First-principles data

When Mo2SeTe3 (#156) is calculated with rev-vdW-DF2, the volume of the conventional unit cell (6 atoms) is 145.6 Å³ and the volume per atom is 24.27 Å³.

We ran MACE-MPA-0 (machine-learned potential) on Zr2CN (#129) and found that its volume of the conventional unit cell (Z = 2) is 101.6 Å³.

When Si8C5Ge3 (#6) is calculated with r²SCAN, the volume of the conventional unit cell is 215.0 Å³ and the number of atoms in the cell is 16.

We ran r²SCAN on CrRb3S4 (#114) and found that its volume of the conventional unit cell (Z = 2) is 500.3 Å³.

When trirutile ZnSb2O6 is calculated with rVV10, the volume of the conventional unit cell is 215.6 Å³ and the number of formula units Z is 2.

We ran GGA-PBEsol on FeCo3 (#12) and found that its volume of the conventional unit cell (Z = 2) is 84.65 Å³ and its volume per atom is 10.58 Å³.

When HgCdTe2 (#156) is calculated with Stillinger-Weber (force field), the volume of the conventional unit cell (4 atoms) is 135.4 Å³ and the volume per atom is 33.84 Å³.

When RhPdSc2 (#123) is calculated with GGA-PBEsol, the volume of the conventional unit cell is 67.17 Å³ and the number of formula units Z is 1.